Computed values

intermetallic HfAu₂Zn [Fm3̄m, No. 225] / DFT (r2SCAN) / energy above hull: 10 meV/atom / cohesive energy: 4.13 eV/atom / states at Fermi level: 0.38 per eV per atom / unenhanced Sommerfeld coefficient: 3.56 mJ/(mol K²) / density: 15.16 g/cm³ / formation energy with spin-orbit coupling: -0.481 eV/atom
La₄GeBiS₂ [P2/m, No. 10] / r2SCAN+rVV10 / energy above hull: 72 meV/atom / cohesive energy: 5.48 eV/atom / states at Fermi level: 0.31 per eV per atom / unenhanced Sommerfeld coefficient: 5.84 mJ/(mol K²) / density: 6.35 g/cm³ / formation energy with spin-orbit coupling: -1.768 eV/atom